When the (010) facet of Au3Ag3Li (Cmmm) is calculated with the study of adsorption in HSE06 (starting from r²SCAN's structures), the adsorption energy of HCOO by HSE06 is -0.71 eV.